With LDA, we obtain for ScGe2GaSeS4 (space group Cm) a cell volume (Z = 2) of 353.9 Å³. With PBEsol, we obtain for HfNiSi4 (space group R-3m) a cell volume (hexagonal axes, Z = 3) of 275.7 Å³.